DFT results

hexagonal PbPdCa [P-62m, No. 189] / PBEsol + SOC / phonon energy below which half of the resistivity at 77 K lies 7.6 meV